DFT results

Crystal; Symmetry; Case; Functional; Surface G₀W₀ ionization energy (IE) of the lowest-energy facet [eV]; G0W0 electron affinity of the most stable surface [eV]
La2O2(CN2); P-3m1; (10-11) surface; band alignment in G0W0 (on r2SCAN's bands); 6.57; 0.86